Computed values

Ti₂Ni₉Pt in P4/mmm | r²SCAN | L* 83 | redness (a*) 0.00 | CIE b* -3 | CIELAB chroma 3
Mg4Ag15Ga in P4/mmm | r²SCAN | L* 92 | redness (a*) 0.00 | CIE b* 20 | CIELAB chroma 20
BaPdPtSn₂ in I4̄m2 | r²SCAN | L* 69 | redness (a*) 12 | CIE b* 1 | CIELAB chroma 12
RhCu5 in Cmmm | r²SCAN | L* 84 | redness (a*) 1 | CIE b* 4 | CIELAB chroma 4